First-principles data

We ran DFT-PBEsol on Be2CdHgTe4 in I-4 and found that its unit cell volume is 438.7 Å³, its number of formula units Z is 2 and its volume per atom is 27.42 Å³. We ran EAM (force field) on hexagonal close-packed aluminum and found that its unit cell volume (2 atoms) is 34.03 Å³. When LiSbO3 in R-3 is calculated with DFT-r2SCAN, the unit cell volume (hexagonal axes, Z = 6) is 340.5 Å³ and the volume per atom is 11.35 Å³. We ran DFT-r2SCAN on In3Al3P5Bi in Cm, monoclinic and found that its unit cell volume is 593.6 Å³, its number of formula units Z is 2 and its volume per atom is 24.74 Å³.